When a sheet of InGaSSe in R3m (3 layers) is calculated with r2SCAN+D3(BJ), the cleavage energy is 0.2 J/m².
When a sheet of Ga2SeS in P3m1 (2 layers) is calculated with PET-MAD-S 1.6+D3(BJ) (machine-learned potential), the cleavage energy is 0.3 J/m².
We ran LDA on a 2D sheet of C in R-3m, no. 166 (N = 3 layers) and found that its cleavage energy is 0.1 J/m².
We ran LDA on a 2D sheet of alpha-ZrNBr (N = 2 layers) and found that its cleavage energy is 0.2 J/m².